Q: What does r2SCAN meta-GGA give for Ni₃Te₄ (nickel telluride) (Fd3̄m)?
A: The volume of the unit cell (56 atoms) is 1212 Å³ and the volume per atom is 21.65 Å³.

Task: estimate the MACE-MPA-0 (machine-learned potential) result for Cu4Al5 (P-1).
Answer: volume of the unit cell (Z = 1) 124.8 Å³ and volume per atom 13.87 Å³

Task: estimate the EAM (force field) result for intermetallic Co₃Pt₂Cu₂ (C2/m).
Answer: volume of the unit cell 168.5 Å³, number of formula units Z 2 and volume per atom 12.04 Å³

Task: estimate the SevenNet-0 (machine-learned potential) result for GeSiN2O (Cm).
Answer: volume of the unit cell (20 atoms) 261.4 Å³

Task: estimate the HSE06 hybrid DFT result for intermetallic TiPtAl (P6₃/mmc).
Answer: volume of the unit cell (6 atoms) 91.08 Å³ and volume per atom 15.18 Å³

Q: What does r2SCAN+rVV10 give for BeSe (beryllium selenide) (P3̄m1)?
A: The volume of the unit cell (Z = 2) is 73.95 Å³.

Q: What does DFT-LDA give for FeGa (Pm-3m)?
A: The volume of the unit cell is 22.58 Å³ and the number of formula units Z is 1.

Q: What does r2SCAN meta-GGA give for intermetallic Ca₃Pd₂Zn₉ (Immm)?
A: The volume of the unit cell is 502.9 Å³ and the number of formula units Z is 2.

Task: estimate the DFT (PBEsol) result for PbSn₂Se₃ (lead tin selenide) (P2₁/m).
Answer: volume of the unit cell 322.3 Å³ and number of formula units Z 2

Task: estimate the DFT (PBEsol) result for SnGeSb₂Te₅ (P1).
Answer: volume of the unit cell (Z = 1) 278.4 Å³

Q: What does DFT (PBEsol) give for rock salt VC (Fm3̄m)?
A: The volume of the unit cell (Z = 4) is 69.77 Å³.

Q: What does PET-OMat-S (machine-learned potential) give for PtTe2 (Pnnm)?
A: The volume of the unit cell is 158.0 Å³ and the number of atoms in the cell is 6.

Q: What does HSE06+D3 give for C₃H₁₂GaN (R3m)?
A: The volume of the unit cell (hexagonal axes, Z = 3) is 476.3 Å³.

Task: estimate the r2SCAN meta-GGA result for SnSi6 (C2/m).
Answer: volume of the unit cell 3049 Å³, number of formula units Z 20 and volume per atom 21.78 Å³

Task: estimate the r2SCAN meta-GGA result for Zr₃C₂ (zirconium carbide) (P3̄m1).
Answer: volume of the unit cell 78.66 Å³ and number of formula units Z 1

Task: estimate the r2SCAN+U+rVV10 result for CoSnF₇ (cobalt tin fluoride) (P1̄).
Answer: volume of the unit cell 222.7 Å³ and number of atoms in the cell 18

Task: estimate the r2SCAN meta-GGA result for RbCd(NO2)3 (C2).
Answer: volume of the unit cell 367.4 Å³ and number of atoms in the cell 22

Task: estimate the DFT (PBEsol) result for Mg₂PbGeSb₄ (I4̄).
Answer: volume of the unit cell 535.5 Å³, number of atoms in the cell 16 and volume per atom 33.47 Å³

Task: estimate the r2SCAN meta-GGA result for Ga3AlAs2P2 (Pmm2).
Answer: volume of the unit cell 172.2 Å³, number of atoms in the cell 8 and volume per atom 21.52 Å³

Q: What does r2SCAN+U give for Sr₃CoNbO₇ (strontium cobalt niobium oxide) (Cm)?
A: The volume of the unit cell is 326.2 Å³ and the number of atoms in the cell is 24.

Task: estimate the BEEF-vdW result for TiMo₃S₆Te₂ (P3m1).
Answer: volume of the unit cell (Z = 1) 254.6 Å³

Q: What does LAK give for Sr2TiPbO6 (Fm-3m)?
A: The volume of the unit cell is 553.0 Å³ and the number of atoms in the cell is 40.

Q: What does PBE+D3(BJ) give for 1T-HfSe2 (P-3m1)?
A: The volume of the unit cell is 72.87 Å³ and the number of formula units Z is 1.

Q: What does PBEsol+D3(BJ) give for 4H-SnSe₂ (remark: doubtful: it relaxed to a cell whose proportions differ from the given one's by over 8%)?
A: The volume of the unit cell (Z = 2) is 142.1 Å³ and the volume per atom is 23.69 Å³.

Task: estimate the r2SCAN meta-GGA result for intermetallic CoNi₆ (P6̄m2).
Answer: volume of the unit cell (Z = 1) 77.00 Å³

Q: What does HSEsol give for SrRh₂B₂N (I4/mmm)?
A: The volume of the unit cell (12 atoms) is 145.8 Å³ and the volume per atom is 12.15 Å³.

Task: estimate the r2SCAN meta-GGA result for Ba₂HfNbO₆ (barium hafnium niobium oxide) (Fm3̄m).
Answer: volume of the unit cell (40 atoms) 566.8 Å³

Task: estimate the PET-OMat-S (machine-learned potential) result for HfZrTi2Ni4Ge4 (Pm).
Answer: volume of the unit cell (12 atoms) 191.8 Å³

Task: estimate the DFT (PBEsol) result for B1 SrSe.
Answer: volume of the unit cell (8 atoms) 238.8 Å³ and volume per atom 29.85 Å³

Task: estimate the SevenNet-l3i5 (machine-learned potential) result for AuCuIn4 (P4/mmm).
Answer: volume of the unit cell 140.7 Å³ and number of formula units Z 1

Q: What does r2SCAN meta-GGA give for intermetallic Fe₂VSn (Fm3̄m)?
A: The volume of the unit cell is 220.2 Å³ and the number of atoms in the cell is 16.

Task: estimate the r2SCAN+rVV10 result for Li₂Si₇O₁₅ (Aem2).
Answer: volume of the unit cell (Z = 4) 1273 Å³